DFT results

| crystal | space group | system | functional | result |
|---|---|---|---|---|
| Co(C4H6N8)(N3)2(001) surface | P-1, no. 2 | terminated by N over H, from the bulk band edges | r²SCAN+rVV10 | surface IP 5.62 eV |
| Ta12Sb3Se2 | Cmmm | - | r²SCAN | heat of formation -0.14 eV atom⁻¹ |